First-principles data

## hexagonal FeIr in #187, j: 1.05, double counting: fixed, bands: r2scan, kelvin: 600
r2SCAN+DMFT at 600 K with J = 1.05 eV and a fixed double counting, paramagnetic, with an assumed rate for phonons results
paramagnet's resistivity at 600 K by DMFT: 57 μΩ cm
paramagnet's Seebeck coefficient at 600 K by DMFT: -3 μV/K